DFT results

alpha-B, positive charge carriers (holes) | HSE06 + spin-orbit coupling | maximum S²σ/τ at 300 K: 4.6 ×10¹⁰ W/(m K² s) | maximum S²σ/τ at 600 K: 15 ×10¹⁰ W/(m K² s) | maximum S²σ/τ at 900 K: 30 ×10¹⁰ W/(m K² s)